Q: What does r2SCAN give for La3Co3Sb (P21/m)?
A: The average Bader volume of La is 26.0 Å³, the average Bader volume of Co is 17.7 Å³ and the average Bader volume of Sb is 43.1 Å³.

Task: estimate the r2SCAN result for hexagonal ErZnTl (P6₃/mmc, hexagonal).
Answer: average Bader volume of Er 17.7 Å³, average Bader volume of Zn 18.8 Å³ and average Bader volume of Tl 30.1 Å³

Q: What does r2SCAN+rVV10 give for monoclinic HfSnSe₄ (P2/m, monoclinic)?
A: The average Bader volume of Hf is 13.2 Å³, the average Bader volume of Sn is 16.6 Å³ and the average Bader volume of Se is 31.5 Å³.

Task: estimate the r2SCAN result for Y2ZrCu4Si4 (Immm).
Answer: average Bader volume of Y 14.1 Å³, average Bader volume of Zr 15.4 Å³, average Bader volume of Cu 13.9 Å³ and average Bader volume of Si 19.3 Å³

Q: What does r2SCAN give for trigonal ScZrCu₂Sn₂ (P3m1, trigonal)?
A: The average Bader volume of Sc is 11.9 Å³, the average Bader volume of Zr is 16.3 Å³, the average Bader volume of Cu is 16.8 Å³ and the average Bader volume of Sn is 25.8 Å³.

Q: What does r2SCAN give for hexagonal NdAuSn (P6₃mc, hexagonal)?
A: The average Bader volume of Nd is 20.7 Å³, the average Bader volume of Au is 27.9 Å³ and the average Bader volume of Sn is 26.4 Å³.

Q: What does r2SCAN give for tetragonal CuAgZn₆ (P4/mmm, tetragonal)?
A: The average Bader volume of Cu is 13.1 Å³, the average Bader volume of Ag is 17.7 Å³ and the average Bader volume of Zn is 13.5 Å³.

Q: What does r2SCAN give for monoclinic Tm₂O₃ (thulium oxide) (C2/m, monoclinic)?
A: The average Bader volume of Tm is 12.2 Å³ and the average Bader volume of O is 13.4 Å³.

Q: What does r2SCAN give for monoclinic Sc₂Cr₄Si₃C₃ (C2/c, monoclinic)?
A: The average Bader volume of Sc is 9.9 Å³, the average Bader volume of Cr is 9.3 Å³, the average Bader volume of Si is 17.7 Å³ and the average Bader volume of C is 10.8 Å³.

Q: What does r2SCAN give for monoclinic Hf₄AuSi₄ (C2/m, monoclinic)?
A: The average Bader volume of Hf is 14.6 Å³, the average Bader volume of Au is 21.8 Å³ and the average Bader volume of Si is 18.2 Å³.

Q: What does r2SCAN give for rhombohedral Cu₃Sn (R-3m, rhombohedral)?
A: The average Bader volume of Cu is 12.7 Å³ and the average Bader volume of Sn is 19.8 Å³.

Task: estimate the r2SCAN+rVV10 result for B1 cesium bromide.
Answer: average Bader volume of Cs 41.0 Å³ and average Bader volume of Br 48.6 Å³

Task: estimate the r2SCAN result for tetragonal NbV₂Rh₃ (P4/mmm, tetragonal).
Answer: average Bader volume of Nb 13.9 Å³, average Bader volume of V 9.7 Å³ and average Bader volume of Rh 17.5 Å³

Q: What does r2SCAN give for tetragonal V₄Ru₅Ge (P4/mmm, tetragonal)?
A: The average Bader volume of V is 9.3 Å³, the average Bader volume of Ru is 17.1 Å³ and the average Bader volume of Ge is 12.1 Å³.

Task: estimate the r2SCAN result for monoclinic MnPdAu₄ (C2/m, monoclinic).
Answer: average Bader volume of Mn 11.3 Å³, average Bader volume of Pd 16.3 Å³ and average Bader volume of Au 18.4 Å³

Task: estimate the r2SCAN result for orthorhombic Ba₂Cu₃Al₅ (Ibam, orthorhombic).
Answer: average Bader volume of Ba 26.0 Å³, average Bader volume of Cu 24.4 Å³ and average Bader volume of Al 18.3 Å³